DFT results

RPBE run on ZrOsGe(112̄1) [P6̄2m] finished: adsorption energy of H by RPBE = -1.021 eV